Simulation summary

KCu2NbSe4 (Ama2, #40), N incorporated on the Se sublattice, Wyckoff 4b, (x, y, z) = (0.25, 0.5, 0.5); r2SCAN+rVV10 with HSE06 band edges; N_unpaired (q = +1) 2; N_unpaired (q = 0) 1; N_unpaired (q = -1) 0.00